| compound | space group | functional | result |
|---|---|---|---|
| tetragonal Ti4Ru5Si | No. 123 | DFT-r2SCAN | C11 462 GPa; C12 125 GPa; C13 129 GPa; C33 480 GPa; C44 97.6 GPa; C66 105 GPa |
| Hf3Ag2 | I4/mmm | DFT-r2SCAN | DOS at the Fermi level 0.90 per eV per atom |